DFT results

Within DFT (LDA), zinc-blende silver(I) bromide is found to have a volume of the conventional unit cell (Z = 4) of 219.8 Å³.
Within DFT-r2SCAN, Ca3Pd7Ga2 (space group R-3m, #166) is found to have a cell volume (hexagonal axes) of 662.8 Å³ and a number of formula units Z of 3.
In3AlSb4 (space group Amm2, #38) was studied in DFT (LDA), where its unit-cell volume equals 518.0 Å³ and its number of formula units Z equals 2.
In5N2PAs2 (space group Imm2, #44) was studied in DFT-r2SCAN, where its conventional cell volume equals 438.9 Å³ and its number of atoms in the cell equals 20.
Within DFT-r2SCAN, TlPb2TaSe5 (space group I4/mcm, #140) is found to have a cell volume of 1036 Å³ and a number of atoms in the cell of 36.
La2SiCl2 (space group R-3m) was studied in r2SCAN+rVV10, where its volume of the unit cell (hexagonal axes, 15 atoms) equals 457.8 Å³ and its volume per atom equals 30.52 Å³.
Within r2SCAN+rVV10, Sn2GeAs4 (space group P-1, #2) is found to have a unit cell volume of 746.2 Å³, a number of formula units Z of 4 and a volume per atom of 26.65 Å³.
Within r2SCAN+U, Na3Cu(CO3)(PO4) (space group P2_1/m, #11) is found to have a unit cell volume (Z = 2) of 297.2 Å³.
ScHfPtPd (space group F-43m, #216) was studied in r2SCAN+D3(BJ)-ATM, where its conventional cell volume (Z = 4) equals 284.9 Å³.
BaMg2Sb2 (space group P-3m1, #164) was studied in PET-OMat-S (machine-learned potential), where its cell volume V equals 165.7 Å³ and its number of formula units Z equals 1.
Within PET-MAD-S 1.6 (machine-learned potential), Hf2Zr3BN4 (space group C2/m, #12) is found to have a volume of the unit cell of 249.1 Å³ and a number of formula units Z of 2.
Within DFT-r2SCAN, MgSc2SnO6 (space group Imm2, #44) is found to have a unit-cell volume of 240.1 Å³ and a number of atoms in the cell of 20.
Ge2Sn4Se5Te (space group P3m1, #156) was studied in SevenNet-l3i5 (machine-learned potential), where its cell volume V (12 atoms) equals 331.3 Å³.
Within DFT-PBE, beta-FeB (space group Pnma) is found to have a unit-cell volume (8 atoms) of 63.68 Å³.
Within SCAN, LiLuCl4 (space group I4_1/a, #88) is found to have a cell volume V of 517.2 Å³ and a number of formula units Z of 4.
Within DFT-PBE, corundum-type vanadium trioxide (space group R-3c, #167) is found to have a unit cell volume (hexagonal axes, 30 atoms) of 294.3 Å³.